Simulation summary

With PBEsol+DMFT, we obtain for CrCo<sub>5</sub> intermetallic in Cmmm, orthorhombic a maximum PM-phase persistent d-shell moment of 0.425 Bohr magnetons, a maximum short-time (τ = 0) d-shell moment of 2.085 Bohr magnetons and a quasiparticle mass renormalization of 1.687.
Calculations on calcium hafnium niobium antimonide (Ca<sub>2</sub>HfNbSb<sub>4</sub>) in P2/m, monoclinic with PBEsol+DMFT yield a maximum PM-phase persistent d-shell moment of 0.532 Bohr magnetons, a maximum short-time (τ = 0) d-shell moment of 1.845 Bohr magnetons and a quasiparticle mass renormalization of 1.290.
Calculations on Rh<sub>6</sub>CuNiAl<sub>4</sub> intermetallic in I4/mmm, tetragonal ((001) biaxial strain, ε = +2.4%) with PBEsol+DMFT yield a maximum PM-phase persistent d-shell moment of 0.809 Bohr magnetons and a maximum short-time (τ = 0) d-shell moment of 1.156 Bohr magnetons.
Calculations on cobalt selenide (Co<sub>2</sub>Se<sub>3</sub>) in P2<sub>1</sub>/m, monoclinic with PBEsol+DMFT yield a maximum PM-phase persistent d-shell moment of 0.165 Bohr magnetons, a maximum short-time (τ = 0) d-shell moment of 1.368 Bohr magnetons and a quasiparticle mass renormalization of 1.279.
Calculations on W2HfVS8 in Pmm2 (1 + 1 superlattice) with PBEsol+DMFT yield a maximum PM-phase persistent d-shell moment of 0.302 Bohr magnetons, a maximum short-time (τ = 0) d-shell moment of 1.811 Bohr magnetons and a quasiparticle mass renormalization of 1.114.
Calculations on Mn<sub>2</sub>FeNi<sub>2</sub>CoAl<sub>2</sub> in P-4m2, tetragonal (at the lattice parameters of Mn<sub>2</sub>FeIr<sub>2</sub>CoAl<sub>2</sub>) with PBEsol+DMFT yield a maximum PM-phase persistent d-shell moment of 3.381 Bohr magnetons and a maximum short-time (τ = 0) d-shell moment of 3.576 Bohr magnetons.
Calculations on FeCu12In3 in P4/mmm (+4.5% uniaxial strain along [100]) with PBEsol+DMFT yield a maximum PM-phase persistent d-shell moment of 2.367 Bohr magnetons and a maximum short-time (τ = 0) d-shell moment of 2.599 Bohr magnetons.
With PBEsol+DMFT, we obtain for ruthenium cobalt lead oxide (RuCoPbO<sub>6</sub>) in P312, trigonal (-0.75% [0001] uniaxial strain) a maximum PM-phase persistent d-shell moment of 1.233 Bohr magnetons and a maximum short-time (τ = 0) d-shell moment of 2.015 Bohr magnetons.